Simulation summary

monoclinic K₂NpBr₂Cl₄ (C2/m, No. 12) by r2SCAN+rVV10 => size of the spin moment per neptunium atom with spin-orbit interaction included 2.72 μB, spin contribution to the total magnetic moment with SOC 2.88 μB per formula unit
monoclinic CuNpCl₅ (C2/c, No. 15) by r2SCAN+rVV10 => size of the spin moment per neptunium atom with spin-orbit interaction included 2.79 μB, spin contribution to the total magnetic moment with SOC 2.88 μB per formula unit
cubic Ba₄InPu₃O₁₂ (Im3̄m, No. 229) by r²SCAN => size of the spin moment per plutonium atom with spin-orbit interaction included 3.10 μB, spin contribution to the total magnetic moment with SOC 10.52 μB per formula unit
tetragonal CrMn₂Pt (P4/mmm, No. 123) by r²SCAN => size of the spin moment per chromium atom with spin-orbit interaction included 3.36 μB, size of the spin moment per manganese atom with spin-orbit interaction included 3.73 μB, size of the spin moment per platinum atom with spin-orbit interaction included 0.16 μB, spin contribution to the total magnetic moment with SOC 3.99 μB per formula unit